Computed values

Ca2TiRuO6 (P21/c) by r²SCAN => calculated band gap of the insulating spin channel 1.88 eV
Cs2PaU3O12 (R-3m, no. 166) by r²SCAN => calculated band gap of the insulating spin channel 2.83 eV
K4NaF6 (R-3c, no. 167) by r²SCAN => calculated band gap of the insulating spin channel 7.69 eV
K3Mn2O8 (R-3m, no. 166) by r2SCAN+U => calculated band gap of the insulating spin channel 2.55 eV
UPu2S6 (Immm, no. 71) by r²SCAN => calculated band gap of the insulating spin channel 1.94 eV
EuNp(PO4)2 (P-1, no. 2) by r2SCAN+U => calculated band gap of the insulating spin channel 5.05 eV
Cs4NaCd3F12 (Im-3m, no. 229) by r²SCAN => calculated band gap of the insulating spin channel 5.38 eV